DFT results

formula	symmetry	theory	result
KSiO2H	Cmcm	r2SCAN	volume of the conventional unit cell 461.8 Å³; number of atoms in the cell 20
Cu2SnPS4F	P21	r2SCAN+rVV10	unit cell volume 334.1 Å³; number of formula units Z 2; volume per atom 18.56 Å³
La2 Ni2 O12 Pb1 Ru2 Sr1	P1	r2SCAN	unit cell volume (Z = 1) 243.2 Å³
In1 Sc1 Y1 Zn1	P42/mmc	HSE06	cell volume (Z = 2) 182.9 Å³; volume per atom 22.86 Å³
Mo1 S1 Se1	C2/m	PBE+D3(BJ)	unit cell volume 445.8 Å³; number of atoms in the cell 24; volume per atom 18.57 Å³
Ba1 O1	P63mc	r2SCAN+D3(BJ)-ATM	unit-cell volume 192.9 Å³; number of atoms in the cell 8
RbCdInSb2	I-4m2	HSEsol	conventional cell volume (Z = 2) 329.3 Å³
ordered Ga0.5Al0.5N	Pmmn	r2SCAN	unit cell volume (8 atoms) 70.62 Å³
Ru6 Ti5 W1	Cmmm	MS-PBEl	conventional cell volume 348.2 Å³; number of formula units Z 2
Ni5 Sc4 Zn1	P4/mmm	r2SCAN	volume of the conventional unit cell (10 atoms) 147.7 Å³
As2 Ga3 P1	I-4m2	PBEsol	volume of the unit cell (12 atoms) 261.6 Å³
LaNbO4	Cmc21	MACE-MPA-0 (machine-learned potential)	cell volume V (Z = 4) 340.9 Å³